First-principles data

Bi2OS2(001) [P4/nmm]/GaSb(100) [F-43m] | r2SCAN+rVV10 | work of separation 0.386 J/m^2 | shortest interatomic distance across the interface 2.54 Å | interface dipole potential -0.357 eV